Computed values

Ir5Ru3 [P4/mmm]; PBEsol; wavenumber of the lowest-lying optical phonon at the Brillouin zone centre (negative if imaginary) 79.07 cm^-1